{"formula": "Eu2Rh3Sn5", "sg": "Cmc21", "xc": "PBE+U", "unit cell volume [Å³]": 901.6, "number of atoms in the cell": 40}